Crystal & Symmetry & Case & Theory & Result & experimental value \\
\hline
DyCu2Si2 & #139 & - & r²SCAN & enthalpy of formation -0.64 eV per atom & - \\
ZrGaRbBr$_6$ & P$\bar{3}$1c & - & r2SCAN+rVV10 & size of the Ga NMR quadrupolar coupling C$_Q$ 2.89 MHz; highest Ga NQR frequency 1.44 MHz; V$_{zz}$(Zr) -0.27 ×10²¹ V/m²; EFG asymmetry (Zr) 0.00; size of the Zr NMR quadrupolar coupling C$_Q$ 1.16 MHz; highest Zr NQR frequency 0.348 MHz & - \\
Zr3CoAl3Sn2 & P-62m & - & r²SCAN & 400–700 nm absorption cross section per volume of a sphere in water in the small-particle limit 11 μm²/μm³; 700–1350 nm absorption cross section per volume of a sphere in water in the small-particle limit 3.7 μm²/μm³ & - \\
Zn$_2$Cu$_2$Ca & I4/mmm & - & HSE & min. optical phonon freq. at Γ (imag. as negative) 90.94 cm^-1 & - \\
TiO$_2$ & Pnma & - & r²SCAN & volumetric mass density 2.70 g/cc; energy relative to the most stable decomposition products 67 meV atom⁻¹; crystal binding energy relative to isolated atoms 6.71 eV per atom & TiO2 (phase not stated): cohesive energy 456 kcal/mol; TiO2 (rutile, P42/mnm): density 4260 kg/m³, or 4.26 g/cm³ (298 K) \\
Mg8AuAl2 & Immm & - & r²SCAN & shear modulus of elasticity 22.1 GPa; elastic modulus (E) 57.8 GPa; Poisson's ratio σ 0.31; volumetric mass density 3.27 g/cc; bulk modulus (K) 49.7 GPa; elastic anisotropy index Aᵁ 1.5 & - \\
CoRuLaB$_2$ (100) surface & I$\bar{4}$m2 & 11.3 Å thick & r2SCAN+rVV10 & calculated band-gap energy 0.00 eV & - \\
RhPdY$_2$ & P4/mmm & - & PET-OMAD-S (machine-learned potential) & volume 20.0 A^3/atom & - \\